{"formula": "cubic lutetium nickel oxide Lu3Ni5O12", "sg": "Ia-3d", "xc": "r2SCAN+U", "Pugh ratio (K/G)": 2.47, "P-wave velocity VP [km/s]": 5.92, "transverse elastic wave velocity vt [km/s]": 3.03, "average sound speed v_avg [km/s]": 3.40, "θ_Debye [K]": 455, "κph,min [W m-1 K-1]": 1.3}
{"formula": "tetragonal Sr3AlIn2 intermetallic", "sg": "P4/mmm", "xc": "DFT (PBEsol)", "remark": "doubtful", "electronic density of states near the Fermi level (within about 0.2 eV) [states/eV per atom]": 0.584}